Formula; Symmetry; Theory; Result
K2PbSn2Se4; C2/m, No. 12; r²SCAN; "unit cell volume 562.5 Å³; number of atoms in the cell 18"
La2ZnHg5Si2; Amm2; HSE06; "cell volume 454.1 Å³; number of formula units Z 2; volume per atom 22.70 Å³"